Within DFT (PBEsol), Zn₂HgCd₃Te₆ [Cm] is found to have a S-wave velocity of the polycrystalline material of 1.640 km s⁻¹ and a Debye temperature (elastic) of 172.5 K.
Within r2SCAN+rVV10, GeSb₄Se₇ [P-3m1] is found to have a volumetric mass density of 5.859 g/cm³, a ⟨dNN⟩ of 2.812 Å, an a of 4.019 Å, a c-axis length of 22.54 Å and a mean Ge-site bond distance (CN = 6) of 2.810 Å.
sodalite-type Al₃Li₄Ge₃O₁₂Br was studied in DFT (r2SCAN), where its static dielectric constant κ equals 5.3.
Within r2SCAN+rVV10, BiMgBa₂As [Cmc2₁] is found to have a formation energy from the elements of -1.14 eV per atom.
YScIn2N4 [C2/m] (-2.4% biaxial strain in the (001) plane) was studied in DFT (r2SCAN), where its longest In bond length in the first coordination shell equals 2.512 Å and its lattice strain perpendicular to the (001) planes equals 2.031 %.
Within r2SCAN with HSE06 band edges, Mg on Ga's site in CuGaTeS [Cc] is found to have a charge-state transition level (0/-) referenced to the VBM of 0.04 eV and a charge-state transition level (0/-) under the CBM of 1.59 eV.
ZnSmCsTe₃ [Cmcm] was studied in r2SCAN+rVV10 (remark: 4f levels left out), where its band gap pressure coefficient equals -108 meV/GPa, its calculated ∂Eg/∂(ln V) equals 2.26 eV, its calculated slope of the minimum direct gap vs. ln(V/V0) equals 1.11 eV and its bulk modulus −V(∂P/∂V) equals 20.8 GPa.
Within DFT (r2SCAN), the (-113) surface of TiCa₄N₄ [P-1] is found to have a surface IP of 2.87 eV.
SnNa₈Ge₇O₁₂ [R3] was studied in DFT (r2SCAN), where its total magnetic moment per atom equals 0.00 μB per atom.
Within hybrid DFT (HSE06), UTh₃Ca₄N₈ [R-3m] is found to have a calculated energy gap for one spin direction of 2.25 eV.
CaLaCu2Si2 [P-3m1] was studied in DFT (r2SCAN), where its EFG tensor eigenvalue Vzz for Ca equals -1.06 ×10²¹ V/m², its EFG asymmetry (Ca) equals 0.00, its modulus of the calcium nuclear quadrupole coupling e²Qq/h equals 1.05 MHz, its highest NQR transition frequency for Ca equals 0.225 MHz, its EFG tensor eigenvalue Vzz for La equals -3.90 ×10²¹ V/m² and its EFG asymmetry (La) equals 0.00.
Within r2SCAN with HSE06 band edges, Cl_O in WY₂O₆ [P2₁2₁2₁] (Wyckoff position 4a (0.18, 0.64, 0.82)) (remark: further charges may be stable) is found to have a 300 K emission peak width (FWHM) for capture of a VBM hole by the 0 charge state of 0.68 eV.
PtRhNiHf [Pmmm] was studied in DFT (r2SCAN), where its DOS at EF equals 0.42 per eV per atom.
CoIn3 [P42/mnm] was studied in DFT (r2SCAN), where its one-dimensional rms displacement of Co atoms at 298 K equals 0.079 Å and its one-dimensional rms displacement of In atoms at 298 K equals 0.109 Å.
C₁₂H₃₂Er₂O₂₂ [P-1] was studied in r2SCAN+rVV10, where its average net Bader charge per Er atom equals 2.30 e, its average net Bader charge per H atom equals 0.42 e, its average net Bader charge per C atom equals 0.83 e and its average net Bader charge per O atom equals -1.28 e.
The (113) surface of ordered ScMg₀.₅Zn₁.₅ [P4/mmm] was studied in DFT (r2SCAN), where its workfunction equals 3.43 eV.
VNi4Pt4 [I4/mmm] was studied in DFT (r2SCAN), where its imaginary part of the interband dielectric function at 3 eV equals 14 and its imaginary part of the interband dielectric function at 5 eV equals 6.0.
Within HSE06 + spin-orbit coupling, electrons in Sr3In(BO3)3 [R-3] is found to have a peak thermoelectric power factor per relaxation time at 300 K of 3.1 ×10¹⁰ W/(m K² s), a peak thermoelectric power factor per relaxation time at 600 K of 8.3 ×10¹⁰ W/(m K² s) and a peak thermoelectric power factor per relaxation time at 900 K of 14 ×10¹⁰ W/(m K² s).
Within SCAN, Au₂PtCd₃ [P4/mmm] is found to have an average DOS within approximately ±0.4 eV of the Fermi level of 0.292 states/eV per atom.
the orthorhombic perovskite BaTiO₃ (010)/CuGaSe₂ (101) interface, fit 2 was studied in r2SCAN+rVV10 with HSE06 band edges, where its VBO (BaTiO₃ relative to CuGaSe₂) equals -2.65 eV and its CBO (BaTiO₃ relative to CuGaSe₂) equals -0.496 eV.
Neutral Va_Sn in SnMg₆O₈ [Fm-3m] (Sn-rich) was studied in DFT (r2SCAN), where its defect formation energy without geometry optimisation equals 9.99 eV and its variation of the total magnetic moment equals 4 Bohr magnetons.
Within DFT (r2SCAN), BiPdY [P6₃mc] is found to have a worst-axis ρ0λ of 297 ×10⁻¹⁶ Ω m².
Within hybrid DFT (HSE06), SnCdAg₂Se₄ [Ama2] is found to have an average DOS within approximately ±0.4 eV of the Fermi level of 0.205 states/eV per atom.
Bi₃PbMg₅Li₃ [R3m] was studied in hybrid DFT (HSE06), where its calculated band gap equals 0.65 eV.
Within DFT (r2SCAN), Ag₅O₁₀P₂ [P-1] is found to have an elastic constant C45 of 4.3 GPa, an elastic constant C46 of 0.1 GPa and an elastic constant C56 of -6.5 GPa.
WMnCoO₆ [P-31c] (600 K) was studied in r2SCAN+U, where its third- to second-order force ratio F3/F2 in percent at classical thermal displacements equals 20, its four-phonon share of heat-carrying phonon scattering in per cent equals 9 and its percentage contribution of tunneling to thermal conductivity equals 15.
Within r2SCAN with HSE06 band edges, Hᵢ in Y₂SrS₄ [Pnma] (optimal growth conditions for forming the defect) is found to have a defect formation energy with EF halfway between the VBM and CBM of 1.36 eV.
Au₁₇La₂ [R-3m] was studied in DFT (r2SCAN), where its unscreened Drude ħω_p equals 3.90 eV, its lowest principal unscreened plasma frequency equals 3.53 eV, its lowest plasmon energy equals 22.41 eV, its quasi-static Q_LSPR (−ε1/ε2) at 633 nm equals 0.71, its total solar absorptance of an opaque surface equals 34 % and its T_vis of a 10 nm film equals 37 %.
Within DFT (r2SCAN), SrY3Ag4 [P4/mmm] is found to have a shear elastic modulus of 24.6 GPa, a Young's modulus (Y) of 65.0 GPa, a lateral contraction ratio ν of 0.32, a volumetric mass density of 6.54 g/cm³, a bulk modulus −V(∂P/∂V) of 59.4 GPa and a universal anisotropy of 0.07.
Cr [Pm-3n] was studied in hybrid DFT (HSE06), where its calculated band gap equals 0.00 eV. In the lab, Cr (phase not stated) shows a band gap of 0 eV (metallic, no gap).
Within DFT (PBEsol), neutral Va_Te in Pd₅MgTe [P4/mmm] (28-site supercell) is found to have an average DOS within approximately ±0.4 eV of the Fermi level of 0.554 states/eV per atom.
TiP₂S₆ [Fdd2] was studied in DFT (r2SCAN), where its NLO coefficient d_powder equals 27.7 pm/V, its maximum SHG coefficient d for parallel pump and harmonic polarizations equals 43.8 pm/V and its Miller's delta equals 0.297 pm/V.